Simulation summary

Compound	Symmetry	Functional	Result
LiMgMnIn12Ga2As16	Fmm2	r2SCAN+rVV10	cell volume (Z = 4) 3477 Å³
K3SbTe3	P213	r2SCAN+rVV10	unit cell volume 1094 Å³; number of formula units Z 4
BaZrPb₆	P4/mmm, #123	PET-OMat-S (machine-learned potential)	unit cell volume 246.5 Å³; number of formula units Z 1
scandium orthoaluminate	P4/mbm, #127	r²SCAN	conventional cell volume (Z = 2) 93.57 Å³; volume per atom 9.357 Å³